DFT results

CdAg<sub>2</sub>SiTe<sub>4</sub> (Aem2) | r2SCAN | cell volume (32 atoms) 1019 Å³
Ga-Al compound GaAl<sub>2</sub> (P-3m1) | PBEsol | volume of the conventional unit cell 100.5 Å³ | number of atoms in the cell 6
URb2S4 (No. 139) | r2SCAN+rVV10 | unit cell volume (14 atoms) 434.3 Å³
In<sub>8</sub>Mg<sub>7</sub>CaSe<sub>16</sub>S<sub>4</sub> (P3m1) | HSE06+D3 | unit cell volume 869.4 Å³ | number of atoms in the cell 36 | volume per atom 24.15 Å³
zinc tin nitride (Pca2<sub>1</sub>) | LDA | cell volume V 210.7 Å³ | number of atoms in the cell 16
TiTa<sub>4</sub>S<sub>10</sub> (titanium tantalum sulfide) (R3m) | r2SCAN+rVV10 | cell volume V (hexagonal axes) 881.5 Å³ | number of atoms in the cell 45
Sr<sub>2</sub>LaTa<sub>3</sub>O<sub>11</sub> (strontium lanthanum tantalum oxide) (Immm) | HSE06 | unit-cell volume 487.6 Å³ | number of atoms in the cell 34
La<sub>2</sub>LuAlO<sub>6</sub> (lanthanum lutetium aluminum oxide) (Cm) | PBE | unit cell volume (Z = 2) 295.8 Å³
In<sub>3</sub>PAs<sub>2</sub> (P3m1) | AM05 | cell volume V 164.6 Å³ | number of atoms in the cell 6
Ru-Ir compound Ru<sub>2</sub>Ir (Pnma) | r2SCAN | volume of the conventional unit cell 164.6 Å³ | number of atoms in the cell 12 | volume per atom 13.72 Å³
RbRuI<sub>3</sub> (rubidium ruthenium iodide) (P6<sub>3</sub>/mmc) | r2SCAN | unit cell volume (10 atoms) 367.8 Å³
ZnAl<sub>2</sub>TiO<sub>6</sub> (zinc aluminum titanium oxide) (R3) | LDA+U | unit cell volume (hexagonal axes) 272.1 Å³ | number of atoms in the cell 30
ThVS<sub>3</sub> (thorium vanadium sulfide) (Pnma) | r2SCAN | unit cell volume 409.6 Å³ | number of atoms in the cell 20 | volume per atom 20.48 Å³
In<sub>4</sub>PSb<sub>3</sub> (Pmm2) | PET-OMat-S (machine-learned potential) | volume of the unit cell 270.0 Å³ | number of formula units Z 1
Al-W compound AlW<sub>7</sub> (P4/mmm) | MS-PBEl | unit cell volume 125.0 Å³ | number of atoms in the cell 8
CrB-type niobium monoboride | r2SCAN-L | volume of the conventional unit cell (8 atoms) 91.41 Å³
CuPt-ordered GaInP<sub>2</sub> (R3m) | MACE-MPA-0 (machine-learned potential) | volume of the conventional unit cell (hexagonal axes) 286.6 Å³ | number of atoms in the cell 12 | volume per atom 23.88 Å³
Mo<sub>3</sub>N<sub>4</sub>S<sub>7</sub>Cl<sub>4</sub> (P1) | r2SCAN+rVV10 | unit-cell volume 417.1 Å³ | number of formula units Z 1
Ti6MnGa2 (P-62m) | r2SCAN | unit cell volume 145.7 Å³ | number of atoms in the cell 9
YCu<sub>2</sub>Si<sub>2</sub> (yttrium copper silicide) (Fmmm) | vdW-DF3-opt2 | cell volume V (Z = 4) 309.8 Å³
Co-Pd-Pt compound Co<sub>4</sub>PdPt<sub>3</sub> (P-6m2) | OFR2 | cell volume V (8 atoms) 104.5 Å³
CdTlSbBr<sub>6</sub> (P312) | MACE-MPA-0+D3(BJ) (machine-learned potential) | cell volume 332.0 Å³ | number of formula units Z 1 | volume per atom 36.89 Å³
Ni-Cu-Al compound Ni<sub>2</sub>CuAl<sub>5</sub> (Imm2) | PBEsol | unit-cell volume (Z = 2) 209.9 Å³
SrCaNi<sub>2</sub>P<sub>2</sub> (strontium calcium nickel phosphide) (P6<sub>3</sub>/mmc) | r2SCAN | volume of the unit cell (12 atoms) 225.2 Å³